First-principles data

Crystal; Space group; Functional; RPA underbinding in the cohesive energy [eV per atom]
matlockite-type barium fluoride bromide; P4/nmm, #129; derived from diffusion Monte Carlo on cohesion (with LDA's fixed nodes) and from the RPA on formation and cohesion (on r²SCAN's orbitals); 0.21
AlN; F-43m; derived from diffusion Monte Carlo on cohesion (with LDA's fixed nodes) and from the RPA on formation and cohesion (on r²SCAN's orbitals); 0.19
calcium hydride bromide; P4/nmm, #129; derived from diffusion Monte Carlo on cohesion (with LDA's fixed nodes) and from the RPA on formation and cohesion (on r²SCAN's orbitals); 0.24
BaAl₂Sb₂O₇; R32, #155; derived from diffusion Monte Carlo on cohesion (with LDA's fixed nodes) and from the RPA on formation and cohesion (on r²SCAN's orbitals); 0.25